Simulation summary

With r²SCAN, we obtain for Sc4Mo2Zn3C3 (C2/c) a density of states at the Fermi energy of 0.48 per eV per atom.